{"formula": "Mo₂Ti₃", "sg": "I4/mmm, #139", "xc": "r2SCAN meta-GGA", "calculated density [g/cc]": 6.88, "cohesive energy per atom [eV/atom]": 5.09, "D(EF) [per eV per atom]": 1.42}